crystal  symmetry  system  theory  electronic heat capacity coefficient γ [mJ/(mol K²)]
CuAgIrBr₆  R3, No. 146  -2.4% biaxial strain in the (0001) plane  PBEsol+DMFT  26.649
NiFe₂ZnN  P4/mmm, No. 123  -  PBEsol+DMFT  86.90